DFT results

Calculations on LaTiRh2Al [I-4m2] with r2SCAN yield a volume of the conventional unit cell of 192.6 Å³ and a number of atoms in the cell of 10.
Calculations on orthorhombic calcium palladium germanide Ca2Pd2Ge [No. 43] with r2SCAN yield a volume of the conventional unit cell of 857.2 Å³ and a number of atoms in the cell of 40.